[r²SCAN] CaMgC3 [Pmn21]: unit cell volume = 145.9 Å³, number of atoms in the cell = 10
[DFT-LDA] CsKMg2As2 [P4mm]: conventional cell volume = 164.6 Å³, number of formula units Z = 1, volume per atom = 27.43 Å³
[r2SCAN+rVV10] cubic Rh7 Ti1 [Fm-3m]: unit cell volume = 437.7 Å³, number of formula units Z = 4
[DFT-LDA] monoclinic Pt1 S2 Se2 Ti1 [P2/m]: unit cell volume (Z = 1) = 114.4 Å³
[r²SCAN] tetragonal Al3 Mo4 [I4/mmm]: volume of the unit cell = 214.2 Å³, number of atoms in the cell = 14
[HSE] tetragonal Co1 Ge2 Hf1 V2 [I4mm]: unit cell volume = 179.7 Å³, number of atoms in the cell = 12, volume per atom = 14.98 Å³
[r²SCAN] rhombohedral Al1 B1 N1 P1 [R3m]: volume of the conventional unit cell (hexagonal axes) = 274.5 Å³, number of formula units Z = 6
[r2SCAN+U] triclinic Cs3 Ni1 O6 [P-1]: cell volume V = 474.4 Å³, number of atoms in the cell = 20